{"compound": "Sr2Pt3CuAl4", "space_group": "P-4m2", "method": "r2SCAN meta-GGA", "cell volume [Å³]": 196.0, "number of atoms in the cell": 10}
{"compound": "RbK3Cl4", "space_group": "Pm-3m", "method": "GGA-PBEsol", "unit-cell volume [Å³]": 254.1, "number of atoms in the cell": 8, "volume per atom [Å³]": 31.76}
{"compound": "Sr₈Ti₇SiO₂₄", "space_group": "Pm-3m, #221", "method": "r2SCAN meta-GGA", "volume of the conventional unit cell [Å³]": 466.4, "number of formula units Z": 1}
{"compound": "Si₂GeO₆", "space_group": "C222, #21", "method": "rigid-ion Morse (force field)", "volume of the conventional unit cell (Z = 2) [Å³]": 268.0}